First-principles data

Crystal, Symmetry, Case, Theory, Remark, Result, measured
Ba3Pd4Ag2, C2/m, -, r2SCAN meta-GGA, -, atomic volume 27.0 Å³ per atom, -
TiS2, -, isolated sheet, DFT-LDA, doubtful, workfunction 5.91 eV, -
GeSbTe3, -, "substitutional Se on the Sb site in a sheet, 1 in 8", HSE06 hybrid DFT, -, workfunction 5.07 eV, -
BaMn2F6, P-31m, -, r²SCAN+U, -, formation energy -3.35 eV/atom, -
Na2CuF4, P21/c, -, r2SCAN meta-GGA, -, convex hull distance ΔE_hull 0.0 meV atom⁻¹; crystal binding energy relative to isolated atoms 3.88 eV/atom; mass per unit volume 3.67 g/cc, -
K2Mn(SeO4)2·2H2O, P-1, -, r²SCAN+U, -, total magnetic moment per atom 0.00 μ_B/atom, -
Li4HfVO6, C2, -, r²SCAN+U, -, magnitude of CQ(V) 6.65 MHz; highest ν_NQR(V) 1.42 MHz, -
Zr5Co2Bi2, Cmce, -, r2SCAN meta-GGA, -, ⟨V_Bader⟩(Zr) 16.2 Å^3; ⟨V_Bader⟩(Co) 21.5 Å^3; ⟨V_Bader⟩(Bi) 35.9 Å^3, -
VMo2S4, C2/m, -, r2SCAN meta-GGA, -, calculated minimum direct energy gap 0.14 eV, -
CdGeN2, I-42d, at 600 K, r2SCAN meta-GGA, -, κph 12 W/m-K; monoisotopic lattice thermal conductivity 12 W/m-K; polycrystalline lattice thermal conductivity (100 nm grain size) 5.4 W/m-K; phonon thermal diffusivity 4.1 mm²/s; CV 2.90 MJ/(m³ K); heat-capacity-weighted relative anharmonic linewidth (% of phonon frequency) 1.6, -
Sr2Zn3Sn, Fmmm, -, r2SCAN meta-GGA, -, calculated electronic band gap Eg with SOC included 0.00 eV, -
TiTa2O6, C2/m, -, HSE06 hybrid DFT, -, magnitude of the largest Ti magnetic moment within atomic spheres 0.66 μB, -
C22H14Cl2F4N6O2Zn, C2, -, r²SCAN+rVV10 shifted to the HSE06 gap, -, 589 nm refractive index for polarization 11° off the c-axis 1.75; refractive index n along [010] at λ = 589 nm 1.87; principal refractive index at 589 nm (20° from a) 2.00, -
ZrSi2N4, Cmce, -, r2SCAN meta-GGA, -, atomic volume 10.8 Å³ per atom, -
Al2Te5, C2/m, -, r²SCAN+rVV10, -, me* along b 0.29 m_0; conduction-band effective mass 12° off the bc-plane normal 0.36 m_0; electron effective mass in a direction tilted 12 degrees from the c axis 2.0 m_0, -
Ni3Sn-type Mg3Cd, -, -, revTPSS, -, formation energy -0.07 eV/atom, formation enthalpy = -22.6 kJ/mol for Mg3Cd (DO19)